Calculated properties

When SiBr2Cl [C2/m] (pressurized to 1 GPa) is calculated with GW (G0W0@HSE06), the calculated energy gap is 7.04 eV.
When Hg3STe2 [Cmc21] is calculated with r2SCAN, the calculated energy gap is 0.00 eV.
We ran r2SCAN+rVV10 on KCdPS4 [P21/m] and found that its calculated energy gap is 2.44 eV.
We ran HSE06 on Ho5V2O12 [P-1] (remark: 4f levels left out) and found that its calculated energy gap is 1.80 eV.